Simulation summary

When Ba3 O9 Y4 [#155] is calculated with DFT-r2SCAN, the powder d is 0.28 pm/V, the largest d with pump and harmonic polarised alike is 0.41 pm/V and the Miller ratio is 0.011 pm/V.

When BaAl4S7 [Pmn21] is calculated with DFT-r2SCAN, the powder d is 2.65 pm/V, the largest d with pump and harmonic polarised alike is 5.24 pm/V and the Miller ratio is 0.059 pm/V.

When Ag1 Al2 Cu1 Te4 [#82] is calculated with DFT-r2SCAN, the powder d is 36.9 pm/V, the largest d with pump and harmonic polarised alike is 50.5 pm/V and the Miller ratio is 0.100 pm/V.

We ran DFT-r2SCAN on F7 Hf1 In3 [#8] and found that its powder d is 5.78 pm/V, its largest d with pump and harmonic polarised alike is 13.2 pm/V and its Miller ratio is 0.405 pm/V.